Crystal, Symmetry, Theory, Remark, Energy of mixing from Cu2O and Ag2O in the Cmcm structure [meV/atom]
orthorhombic CuAgO, Cmcm, DFT-r2SCAN, doubtful: the cell and its end members may not have kept one structure, -84.66